Simulation summary

| Compound | Symmetry | System | Functional | Result |
|---|---|---|---|---|
| SrCa3Pt8 | #160 | - | r2SCAN | real part of the dielectric function at 633 nm -6.6; imaginary part of the dielectric constant at a wavelength of 633 nm 17 |
| P63/mmc Dy(0001) on R-3m Bi2Se3(0001) | - | - | r2SCAN+rVV10 | shortest film–substrate distance 2.65 Å; interface dipole -1.48 eV |
| Y3Ni4Ga4 | #217 | - | r2SCAN | magnetic moment at the Y site 0.08 μ_B; magnetic moment at the Ni site 0.30 μ_B |
| L12 Pt3Sn | #221 | +2% equibiaxial strain in (001) | PET-OMat-S (machine-learned potential) | minimum optical phonon frequency ω_min at the Γ point (imaginary modes negative) 64.86 1/cm |